First-principles data

HSE06 + spin-orbit coupling run on monoclinic Ga3AsTeSe2 (Cm), conduction electrons finished: (PF/τ)_max (300 K) = 2.5 ×10¹⁰ W/(m K² s), (PF/τ)_max (600 K) = 8.6 ×10¹⁰ W/(m K² s), (PF/τ)_max (900 K) = 18 ×10¹⁰ W/(m K² s)